{"formula": "BaRhIrCu", "sg": "R3m, no. 160", "xc": "r2SCAN", "absorption of a small sphere in water (400 to 700 nm) [μm²/μm³]": 12, "absorption of a small sphere in water (700 to 1350 nm) [μm²/μm³]": 4.8}